Calculated properties

compound & symmetry & system & functional & result \\
\hline
Ni7Cu4Zn intermetallic & P-1 & - & r2SCAN meta-GGA & N(E_F) 0.93 per eV per atom \\
MgCdSn2P2As2 & P1 & - & r2SCAN meta-GGA & hole conductivity effective mass (directional harmonic mean) 0.188 m_0; largest normal-mode wavenumber at the simulation cell's Brillouin-zone center 353.4 cm-1; ΔE_mix vs. Cc MgSnPAs and Cc CdSnPAs -0.371 meV atom⁻¹ \\
NbAs(001) covered by MoGe2(101) & - & - & r2SCAN+rVV10 & minimum interfacial distance 2.52 Å \\
Ba2Pt5Si (barium platinum silicide) & I4mm & - & r2SCAN meta-GGA & average Ba Bader charge 1.33 e; average Pt Bader charge -0.84 e; average Si Bader charge 1.56 e \\
Ir2Ni intermetallic & Immm & - & PET-OMAD-S (machine-learned potential) & V/N 13 Å^3/atom \\
Bi4I (bismuth iodide) & C2/m & - & r2SCAN+rVV10 & N(E_F) 0.28 per eV per atom \\
Y2NiGa & P4/mmm & - & r2SCAN meta-GGA & E_form -0.5 eV atom⁻¹ \\
Ag2HgGeTe4 (110) & I-4 & - & the study of adsorption in HSE06+D4 (starting from r2SCAN+rVV10's structures) & O adsorption energy (HSE06+D4) 1.64 eV; S adsorption energy (HSE06+D4) 0.37 eV; E_ads(O) − E_ads(S) (HSE06+D4) 1.27 eV \\
IrPdAl2 intermetallic & P4/mmm & - & r2SCAN meta-GGA & average Ir Bader charge -2.69 e; average Pd Bader charge -1.56 e; average Al Bader charge 2.13 e \\
Na2Te2O7 & Imma & - & r2SCAN meta-GGA & energy above the convex hull 0.0 meV atom⁻¹; E_coh 3.80 eV atom⁻¹; density ρ 5.01 g/cm3; formation energy with SOC -1.369 eV atom⁻¹ \\
Mn2FeGaO6 (manganese iron gallium oxide) & P1 & - & r2SCAN+U & elastic stiffness constant C11 337 GPa; elastic stiffness constant C12 154 GPa; elastic stiffness constant C13 127 GPa; elastic stiffness constant C22 307 GPa; elastic stiffness constant C23 132 GPa; elastic stiffness constant C33 300 GPa \\
InAlWO6 (indium aluminum tungsten oxide) & P-31c & - & r2SCAN meta-GGA & average In Bader charge 2.08 e; average Al Bader charge 2.60 e; average W Bader charge 3.17 e; average O Bader charge -1.31 e \\
Mn3V2O8 & I-4 & - & r2SCAN+U & energy above the convex hull 14 meV atom⁻¹; density ρ 4.10 g/cm3 \\
Yb2RuH6 & Fm-3m & at 300 K & r2SCAN meta-GGA & isochoric heat capacity Cv 2.07 MJ/(m³ K); specific-heat-weighted anharmonic phonon linewidth in percent of frequency 2.9 \\
Zr2InN & P63/mmc & - & r2SCAN with the coupling to phonons & r2SCAN electronic specific heat coefficient γ, including any spin-orbit correction 5.49 mJ/(mol K²) \\
HfTiMn2 intermetallic & Fm-3m & double counting: fixed, bands: pbesol, kelvin: 600 & PBEsol+DMFT at 600 K with a fixed double counting, paramagnetic & energy gap from paramagnetic DMFT 0.0 eV; DMFT mass enhancement 1/Z 1.87; linear specific-heat coefficient γ (DMFT, per f.u.) 31.2 mJ/(mol K²); maximum single-axis long-lived local moment of the paramagnetic phase from DMFT 1.03 Bohr magnetons; largest unscreened (instantaneous) local moment along one axis within DMFT 2.23 Bohr magnetons \\